Computed values

According to r²SCAN, CdSnGeAsP (P1) has a vibrational entropy at 50 K of 31.5 J/(mol K), a vibrational entropy at 100 K of 75.0 J/(mol K), a vibrational entropy at 200 K of 142.0 J/(mol K), a vibrational entropy at 298 K of 187.5 J/(mol K), a vibrational entropy at 600 K of 271.5 J/(mol K) and a vibrational entropy at 1000 K of 334.5 J/(mol K).

According to r²SCAN, the samarium cobalt carbide SmCoC$_2$ (Amm2) has a DOS at E$_F$ of 0.33 per eV per atom, a γ$_{bare}$ of 3.12 mJ/(mol K²) and a density of 7.72 g/cc.